Simulation summary

With DFT (PBEsol), we obtain for Pu3Cd [P4mm] a magnetic moment per atom of 0.00 μB/atom.
Calculations on Ir2Ge3 [R-3c] with r2SCAN meta-GGA yield a magnetic moment per atom of 0.00 μB/atom.
Calculations on orthorhombic Be2AsP3 [Imm2] with r2SCAN meta-GGA yield a magnetic moment per atom of 0.00 μB/atom.
With r²SCAN+D3(BJ), we obtain for VSnS2Se2 [Pm] a magnetic moment per atom of 0.17 μB/atom.
With r2SCAN meta-GGA, we obtain for La3AgAl [C2/m] a magnetic moment per atom of 0.06 μB/atom.
Calculations on hexagonal Nb2FeNi3 [P6_3/mmc] with r2SCAN meta-GGA yield a magnetic moment per atom of 0.68 μB/atom.
With HSE06 hybrid DFT, we obtain for BaYNiO4 [Pnma] a magnetic moment per atom of 0.00 μB/atom.
Calculations on monoclinic Na3LiU2S6 [C2/m] with r2SCAN meta-GGA yield a magnetic moment per atom of 0.33 μB/atom.
Calculations on monoclinic SrGa2Ge2O8 [P2_1/c] with r²SCAN+rVV10 yield a magnetic moment per atom of 0.00 μB/atom.
Calculations on tetragonal Hf4MnRu3 [P4/mmm] with r2SCAN meta-GGA yield a magnetic moment per atom of 0.03 μB/atom.
Calculations on skutterudite EuRu4Sb12 with HSEsol yield a magnetic moment per atom of 0.41 μB/atom. Measurements on it find a saturation moment per atom of 0.429 μB (filled skutterudite, single crystal, printed per Eu).
Calculations on YTa4Mn5 [P4/mmm] with DFT (PBEsol) yield a magnetic moment per atom of 0.09 μB/atom.
With r²SCAN+rVV10, we obtain for trigonal YI2 [P-3m1] a magnetic moment per atom of 0.00 μB/atom.
With HSE03, we obtain for triclinic Ca2MnCrF10 [P-1] (at a pressure of 6 GPa) a magnetic moment per atom of 0.50 μB/atom.
Calculations on monoclinic Rb2ScUSe4 [P2/m] with r²SCAN+rVV10 yield a magnetic moment per atom of 0.38 μB/atom.
With r2SCAN meta-GGA, we obtain for rhombohedral CoNbO3 [R-3] a magnetic moment per atom of 0.00 μB/atom.